Computed values

Fe32O35 (P1) / r2SCAN+U / total magnetic moment 0.00 μB per formula unit
Fe3CoNi8 (Pmmm) / DFT (PBE) (remark: another spin order may be lower) / total magnetic moment 14.84 μB per formula unit
CsPbBr3 (C2/c) / HSEsol / total magnetic moment 0.00 μB per formula unit
PtZnGe (P4_2/mmc) / DFT (PBEsol) / total magnetic moment 0.00 μB per formula unit
LiMoO3 (R3c) / r2SCAN+rVV10 / total magnetic moment 0.00 μB per formula unit
Sr3Zn2Sn2N6 (R-3m) / r2SCAN+rVV10 / total magnetic moment 0.00 μB per formula unit
HfZr2TiMo2O12 (P1) / DFT (PBEsol) (remark: another spin order may be lower) / total magnetic moment 3.88 μB per formula unit
USn (Pm-3m) / HSE06 hybrid DFT (remark: another spin order may be lower) / total magnetic moment 3.56 μB per formula unit
LiCrSe2 (Cmmm) / r2SCAN meta-GGA / total magnetic moment 3.0 μB per formula unit
Zn3Be2S5 (P21) / HSE06 hybrid DFT / total magnetic moment 0.00 μB per formula unit
Ag2In4Se7 (C2) / r2SCAN+rVV10 / total magnetic moment 0.00 μB per formula unit
LiMnOsTcO6 (C2) / r2SCAN+U / total magnetic moment 5.0 μB per formula unit
Rb16Hg7MnF32 (P4/mmm) / r2SCAN0 (remark: the magnetic order is undecided) / total magnetic moment 5.00 μB per formula unit
AcCuS2 (Pnma) / r2SCAN meta-GGA / total magnetic moment 0.00 μB per formula unit
VPt8 (I4/mmm) / r2SCAN meta-GGA (remark: the magnetic order is undecided) / total magnetic moment 0.16 μB per formula unit
CuMnGaS3 (P1) / r2SCAN meta-GGA (remark: another spin order may be lower) / total magnetic moment 5.00 μB per formula unit
Rh3AlBi2 (P-62m) / rev-vdW-DF2 / total magnetic moment 0.00 μB per formula unit
NH3BH3 (Cmc21) / r2SCAN+rVV10 / total magnetic moment 0.00 μB per formula unit
C40 TaSi2 (P6_422) / DFT (PBE) / total magnetic moment 0.00 μB per formula unit
Li2CdSn (P63/mmc) / r2SCAN meta-GGA / total magnetic moment 0.00 μB per formula unit
Nb16Co15Ge16 (Pmm2) / r2SCAN meta-GGA / total magnetic moment 0.00 μB per formula unit
Ac2GeBr (R-3m) / r2SCAN+rVV10 / total magnetic moment 0.00 μB per formula unit
BaGa12O19 (P6_3mc) / r2SCAN meta-GGA / total magnetic moment 0.00 μB per formula unit
AgAuTcI6 (R3) / r2SCAN+rVV10 / total magnetic moment 0.00 μB per formula unit